First-principles data

Task: estimate the the Bethe-Salpeter equation (on r2SCAN's bands) result for CsFeAlH6 (space group C2/m).
Answer: BSE binding energy of the lowest singlet exciton 1.878 eV, energy offset ΔE of the lowest optically bright exciton from the lowest singlet state 1284 meV, splitting between the lowest singlet and the first non-dark singlet 1284 meV, total oscillator strength density of the lowest-lying bright exciton 0.43 per nm³, oscillator strength of the first bright exciton along its strongest polarization direction 1.3 per nm³ and exciton singlet–triplet splitting 487.1 meV